Calculated properties

| formula | symmetry | method | result |
|---|---|---|---|
| Sr3PbTe4 | R-3m | r2SCAN+rVV10 | cell volume (hexagonal axes, 24 atoms) 874.3 Å³ |
| CdGaSbSe | R3m | PET-OMat-S (machine-learned potential) | unit-cell volume (hexagonal axes) 360.5 Å³; number of formula units Z 3; volume per atom 30.04 Å³ |
| Sn2S3Se | C2/m | HSE06+D3 | unit-cell volume 584.3 Å³; number of formula units Z 4 |
| PdCl2 | C2/c | rev-vdW-DF2 | conventional cell volume (Z = 4) 281.0 Å³; volume per atom 23.41 Å³ |
| KNb(PO4)2 | C2/c | r2SCAN | volume of the conventional unit cell (Z = 4) 684.0 Å³ |
| LiCuHfSe3 | P21/m | r2SCAN | unit cell volume 249.1 Å³; number of atoms in the cell 12; volume per atom 20.76 Å³ |
| ThUBe26 | F432 | r2SCAN | volume of the conventional unit cell (Z = 4) 1090 Å³ |
| Ba2PdCu | Amm2 | AM05 | cell volume V (Z = 2) 242.1 Å³; volume per atom 30.26 Å³ |
| Ge6SiC3 | R3m | rev-vdW-DF2 | unit-cell volume (hexagonal axes) 482.4 Å³; number of formula units Z 3 |
| rhombohedral TiF3 | - | HSE06 | volume of the unit cell (hexagonal axes, Z = 6) 367.4 Å³; volume per atom 15.31 Å³ |
| RbBaCl3 | R-3 | PET-OMat-S (machine-learned potential) | unit-cell volume (hexagonal axes, 30 atoms) 1233 Å³ |
| BaLaFe2O5 | P4/mmm | r2SCAN+U | cell volume 122.0 Å³; number of atoms in the cell 9 |
| Heusler Pd2HfAl | Fm-3m | r2SCAN | volume of the conventional unit cell (Z = 4) 259.5 Å³; volume per atom 16.22 Å³ |
| Sr2ZrSe4 | P2_1/c | r2SCAN | cell volume V (56 atoms) 1570 Å³ |
| Ho2S3 | Pnma | HSE06+D3 | unit cell volume 403.2 Å³; number of atoms in the cell 20; volume per atom 20.16 Å³ |
| Ba2PbF6 | Immm | r2SCAN+rVV10 | volume of the unit cell 335.6 Å³; number of atoms in the cell 18 |
| Au | - | PBE | volume of the unit cell (4 atoms) 71.68 Å³ |
| LaY5Sc2 | Pbam | r2SCAN | unit cell volume (32 atoms) 1020 Å³; volume per atom 31.87 Å³ |
| Ta2SnTe4 | Imm2 | PBEsol | conventional cell volume 382.8 Å³; number of atoms in the cell 14 |
| Lu2Fe4GeSiC2 | Pmma | r2SCAN | volume of the unit cell 266.4 Å³; number of atoms in the cell 20 |
| Au3Ag2Sn | C2/m | PBE | volume of the conventional unit cell (12 atoms) 229.5 Å³ |
| Te | Pm-3m | PBE+D3(BJ) | volume of the conventional unit cell 31.11 Å³; number of atoms in the cell 1; volume per atom 31.11 Å³ |
| chalcopyrite Ga0.5Al0.5As | - | PBEsol | unit cell volume (16 atoms) 364.3 Å³ |
| ordered BaSe0.8Te0.2 | I4/m | HSE06 | unit cell volume (20 atoms) 759.2 Å³ |
| La3LuO6 | R-3 | PBE | unit cell volume (hexagonal axes, Z = 6) 1036 Å³ |
| Na2HfF6 | P-62m | PET-MAD-S 1.6 (machine-learned potential) | conventional cell volume (Z = 1) 99.20 Å³ |
| CsVOF4 | Pnma | r2SCAN | unit cell volume 488.3 Å³; number of atoms in the cell 28 |
| fluorite CdF2 | Fm-3m | r2SCAN | cell volume (Z = 4) 156.4 Å³ |
| Mg3S2Se | P3m1 | PBE | cell volume V (Z = 2) 292.0 Å³ |
| Ni2Pd4Cu3Sn3 | P3m1 | r2SCAN | unit cell volume (12 atoms) 177.3 Å³ |
| In2GeTe4 | I-4 | HSEsol | cell volume 497.0 Å³; number of formula units Z 2; volume per atom 35.50 Å³ |
| MnP-type ZrTe | - | PET-OMAD-S (machine-learned potential) | volume of the conventional unit cell 190.7 Å³; number of formula units Z 4 |